DFT results

Calculations on breithauptite (NiSb) with PET-OMat-S (machine-learned potential) yield a volume of the unit cell (4 atoms) of 69.93 Å³ and a volume per atom of 17.48 Å³.
Calculations on CsSnBrCl₂ [P2₁/c] with r²SCAN+rVV10 yield a volume of the unit cell of 691.8 Å³ and a number of formula units Z of 4.